Calculated properties

| Formula | Space group | Theory | Result |
|---|---|---|---|
| Ti2MnIr | P4/mmm, #123 | DFT-r2SCAN | plasma energy ħω_p 2.68 eV; v_F,rms 4.94 ×10⁵ m/s; ρλ 37.9 ×10⁻¹⁶ Ω m²; minimum plasma energy ħω_p 2.47 eV; maximum plasma frequency 2.78 eV; resistivity scaling figure of merit ρλ for the best axis 36.1 ×10⁻¹⁶ Ω m² |
| La3Ga4Ge4 | Immm, #71 | DFT-r2SCAN | plasma energy ħω_p 3.79 eV; v_F,rms 5.28 ×10⁵ m/s; ρλ 20.2 ×10⁻¹⁶ Ω m²; minimum plasma energy ħω_p 3.54 eV; maximum plasma frequency 4.11 eV; resistivity scaling figure of merit ρλ for the best axis 19.1 ×10⁻¹⁶ Ω m² |
| Sr4RhZn3 | Pmm2 | DFT-r2SCAN | plasma energy ħω_p 3.16 eV; v_F,rms 4.48 ×10⁵ m/s; ρλ 23.8 ×10⁻¹⁶ Ω m²; minimum plasma energy ħω_p 1.87 eV; maximum plasma frequency 4.19 eV; resistivity scaling figure of merit ρλ for the best axis 15.1 ×10⁻¹⁶ Ω m² |
| SrCu2Zn5 | Immm | DFT-r2SCAN | plasma energy ħω_p 6.02 eV; v_F,rms 7.67 ×10⁵ m/s; ρλ 11.3 ×10⁻¹⁶ Ω m²; minimum plasma energy ħω_p 5.50 eV; maximum plasma frequency 6.94 eV; resistivity scaling figure of merit ρλ for the best axis 8.74 ×10⁻¹⁶ Ω m² |
| Pd2Zn | P-3m1 | DFT-r2SCAN | plasma energy ħω_p 4.63 eV; v_F,rms 6.93 ×10⁵ m/s; ρλ 17.1 ×10⁻¹⁶ Ω m²; minimum plasma energy ħω_p 4.44 eV; maximum plasma frequency 4.97 eV; resistivity scaling figure of merit ρλ for the best axis 14.7 ×10⁻¹⁶ Ω m² |
| InSb2Te | C2/m, #12 | r²SCAN+rVV10 | plasma energy ħω_p 5.34 eV; v_F,rms 9.54 ×10⁵ m/s; ρλ 18.4 ×10⁻¹⁶ Ω m²; minimum plasma energy ħω_p 3.74 eV; maximum plasma frequency 7.43 eV; resistivity scaling figure of merit ρλ for the best axis 11.0 ×10⁻¹⁶ Ω m² |
| YbFe6Ge6 | P6/mmm, #191 | DFT-r2SCAN | plasma energy ħω_p 1.63 eV; v_F,rms 2.41 ×10⁵ m/s; ρλ 46.0 ×10⁻¹⁶ Ω m²; minimum plasma energy ħω_p 1.52 eV; maximum plasma frequency 1.68 eV; resistivity scaling figure of merit ρλ for the best axis 45.0 ×10⁻¹⁶ Ω m² |
| Sc2NiPtGa4 | Amm2, #38 | DFT-r2SCAN | plasma energy ħω_p 4.04 eV; v_F,rms 5.33 ×10⁵ m/s; ρλ 16.9 ×10⁻¹⁶ Ω m²; minimum plasma energy ħω_p 3.16 eV; maximum plasma frequency 4.92 eV; resistivity scaling figure of merit ρλ for the best axis 11.6 ×10⁻¹⁶ Ω m² |
| Rh2SiSb | Pmn21 | DFT-r2SCAN | plasma energy ħω_p 3.68 eV; v_F,rms 6.39 ×10⁵ m/s; ρλ 25.2 ×10⁻¹⁶ Ω m²; minimum plasma energy ħω_p 2.64 eV; maximum plasma frequency 4.95 eV; resistivity scaling figure of merit ρλ for the best axis 14.9 ×10⁻¹⁶ Ω m² |
| CaCo2GeP | I4mm | DFT-r2SCAN | plasma energy ħω_p 3.42 eV; v_F,rms 3.79 ×10⁵ m/s; ρλ 17.0 ×10⁻¹⁶ Ω m²; minimum plasma energy ħω_p 3.27 eV; maximum plasma frequency 3.69 eV; resistivity scaling figure of merit ρλ for the best axis 16.1 ×10⁻¹⁶ Ω m² |
| Ag2SbTeSe2 | Cmc2_1, #36 | r²SCAN+rVV10 | plasma energy ħω_p 1.52 eV; v_F,rms 2.43 ×10⁵ m/s; ρλ 55.5 ×10⁻¹⁶ Ω m²; minimum plasma energy ħω_p 1.04 eV; maximum plasma frequency 1.90 eV; resistivity scaling figure of merit ρλ for the best axis 35.2 ×10⁻¹⁶ Ω m² |
| Ce2Zn5Pb | Cmcm, #63 | DFT-r2SCAN | plasma energy ħω_p 2.38 eV; v_F,rms 2.96 ×10⁵ m/s; ρλ 30.3 ×10⁻¹⁶ Ω m²; minimum plasma energy ħω_p 1.35 eV; maximum plasma frequency 3.41 eV; resistivity scaling figure of merit ρλ for the best axis 16.2 ×10⁻¹⁶ Ω m² |
| LaTa2Co9 | R-3m | DFT-r2SCAN | plasma energy ħω_p 1.37 eV; v_F,rms 1.06 ×10⁵ m/s; ρλ 32.1 ×10⁻¹⁶ Ω m²; minimum plasma energy ħω_p 1.13 eV; maximum plasma frequency 1.47 eV; resistivity scaling figure of merit ρλ for the best axis 27.9 ×10⁻¹⁶ Ω m² |
| Mg5NiPt6 | Immm, #71 | DFT-r2SCAN | plasma energy ħω_p 3.63 eV; v_F,rms 4.80 ×10⁵ m/s; ρλ 20.2 ×10⁻¹⁶ Ω m²; minimum plasma energy ħω_p 2.74 eV; maximum plasma frequency 4.30 eV; resistivity scaling figure of merit ρλ for the best axis 16.0 ×10⁻¹⁶ Ω m² |
| CsUSe2 | R-3m, #166 | r²SCAN+rVV10 | plasma energy ħω_p 0.74 eV; v_F,rms 2.77 ×10⁵ m/s; ρλ 284 ×10⁻¹⁶ Ω m²; minimum plasma energy ħω_p 0.32 eV; maximum plasma frequency 0.88 eV; resistivity scaling figure of merit ρλ for the best axis 202 ×10⁻¹⁶ Ω m² |
| Hf2Co2In | Immm, #71 | DFT-r2SCAN | plasma energy ħω_p 3.41 eV; v_F,rms 3.74 ×10⁵ m/s; ρλ 17.7 ×10⁻¹⁶ Ω m²; minimum plasma energy ħω_p 2.72 eV; maximum plasma frequency 3.83 eV; resistivity scaling figure of merit ρλ for the best axis 14.5 ×10⁻¹⁶ Ω m² |
| Mg3AgZn8 | R3m | DFT-r2SCAN | plasma energy ħω_p 5.91 eV; v_F,rms 9.72 ×10⁵ m/s; ρλ 14.5 ×10⁻¹⁶ Ω m²; minimum plasma energy ħω_p 5.86 eV; maximum plasma frequency 6.01 eV; resistivity scaling figure of merit ρλ for the best axis 14.1 ×10⁻¹⁶ Ω m² |
| Co5Rh | C2/m | DFT-r2SCAN | plasma energy ħω_p 6.47 eV; v_F,rms 4.69 ×10⁵ m/s; ρλ 6.92 ×10⁻¹⁶ Ω m²; minimum plasma energy ħω_p 6.28 eV; maximum plasma frequency 6.73 eV; resistivity scaling figure of merit ρλ for the best axis 6.31 ×10⁻¹⁶ Ω m² |
| ZrVCr | Imma, #74 | DFT-r2SCAN | plasma energy ħω_p 2.98 eV; v_F,rms 2.15 ×10⁵ m/s; ρλ 13.1 ×10⁻¹⁶ Ω m²; minimum plasma energy ħω_p 2.86 eV; maximum plasma frequency 3.09 eV; resistivity scaling figure of merit ρλ for the best axis 12.3 ×10⁻¹⁶ Ω m² |
| YZnAl | P-6m2, #187 | DFT-r2SCAN | plasma energy ħω_p 5.03 eV; v_F,rms 5.57 ×10⁵ m/s; ρλ 12.3 ×10⁻¹⁶ Ω m²; minimum plasma energy ħω_p 4.79 eV; maximum plasma frequency 5.49 eV; resistivity scaling figure of merit ρλ for the best axis 9.41 ×10⁻¹⁶ Ω m² |
| SrAu4Si2 | Cmmm, #65 | DFT-r2SCAN | plasma energy ħω_p 5.75 eV; v_F,rms 7.95 ×10⁵ m/s; ρλ 13.0 ×10⁻¹⁶ Ω m²; minimum plasma energy ħω_p 5.46 eV; maximum plasma frequency 6.01 eV; resistivity scaling figure of merit ρλ for the best axis 12.4 ×10⁻¹⁶ Ω m² |
| Ca3P | Pnma, #62 | r²SCAN+rVV10 | plasma energy ħω_p 1.07 eV; v_F,rms 2.21 ×10⁵ m/s; ρλ 101 ×10⁻¹⁶ Ω m²; minimum plasma energy ħω_p 0.71 eV; maximum plasma frequency 1.41 eV; resistivity scaling figure of merit ρλ for the best axis 63.5 ×10⁻¹⁶ Ω m² |
| Ba3In4Sn4 | Immm | DFT-r2SCAN | plasma energy ħω_p 3.43 eV; v_F,rms 6.32 ×10⁵ m/s; ρλ 29.5 ×10⁻¹⁶ Ω m²; minimum plasma energy ħω_p 2.80 eV; maximum plasma frequency 3.76 eV; resistivity scaling figure of merit ρλ for the best axis 23.3 ×10⁻¹⁶ Ω m² |
| rocksalt scandium monosulfide | Fm-3m, #225 | DFT-r2SCAN | plasma energy ħω_p 6.71 eV; v_F,rms 7.66 ×10⁵ m/s; ρλ 8.60 ×10⁻¹⁶ Ω m² |
| SrZn | P63/mmc | r²SCAN+rVV10 | plasma energy ħω_p 3.44 eV; v_F,rms 4.68 ×10⁵ m/s; ρλ 22.9 ×10⁻¹⁶ Ω m²; minimum plasma energy ħω_p 3.18 eV; maximum plasma frequency 3.91 eV; resistivity scaling figure of merit ρλ for the best axis 17.5 ×10⁻¹⁶ Ω m² |
| ordered Sc7Zr0.5Ti0.5 | Amm2, #38 | DFT-r2SCAN | plasma energy ħω_p 1.80 eV; v_F,rms 1.87 ×10⁵ m/s; ρλ 31.2 ×10⁻¹⁶ Ω m²; minimum plasma energy ħω_p 1.75 eV; maximum plasma frequency 1.82 eV; resistivity scaling figure of merit ρλ for the best axis 29.0 ×10⁻¹⁶ Ω m² |
| MnCu4Au | F-43m, #216 | DFT-r2SCAN | plasma energy ħω_p 4.14 eV; v_F,rms 4.78 ×10⁵ m/s; ρλ 15.1 ×10⁻¹⁶ Ω m² |
| CuZn6Al2 | C2/m | DFT-r2SCAN | plasma energy ħω_p 6.49 eV; v_F,rms 10.0 ×10⁵ m/s; ρλ 12.7 ×10⁻¹⁶ Ω m²; minimum plasma energy ħω_p 6.30 eV; maximum plasma frequency 6.86 eV; resistivity scaling figure of merit ρλ for the best axis 12.1 ×10⁻¹⁶ Ω m² |
| SrPdAl6 | P4/mmm, #123 | DFT-r2SCAN | plasma energy ħω_p 5.03 eV; v_F,rms 8.87 ×10⁵ m/s; ρλ 17.7 ×10⁻¹⁶ Ω m²; minimum plasma energy ħω_p 4.00 eV; maximum plasma frequency 5.47 eV; resistivity scaling figure of merit ρλ for the best axis 15.1 ×10⁻¹⁶ Ω m² |
| CeMoN3 | Pnma, #62 | DFT-r2SCAN | plasma energy ħω_p 3.09 eV; v_F,rms 2.93 ×10⁵ m/s; ρλ 16.3 ×10⁻¹⁶ Ω m²; minimum plasma energy ħω_p 2.93 eV; maximum plasma frequency 3.20 eV; resistivity scaling figure of merit ρλ for the best axis 15.6 ×10⁻¹⁶ Ω m² |
| Ta5S8 | C2/m, #12 | r²SCAN+rVV10 | plasma energy ħω_p 2.00 eV; v_F,rms 3.78 ×10⁵ m/s; ρλ 49.0 ×10⁻¹⁶ Ω m²; minimum plasma energy ħω_p 1.10 eV; maximum plasma frequency 2.36 eV; resistivity scaling figure of merit ρλ for the best axis 32.0 ×10⁻¹⁶ Ω m² |
| SrPd3Ga4 | P4/mmm, #123 | DFT-r2SCAN | plasma energy ħω_p 5.91 eV; v_F,rms 7.99 ×10⁵ m/s; ρλ 11.8 ×10⁻¹⁶ Ω m²; minimum plasma energy ħω_p 3.93 eV; maximum plasma frequency 6.69 eV; resistivity scaling figure of merit ρλ for the best axis 9.26 ×10⁻¹⁶ Ω m² |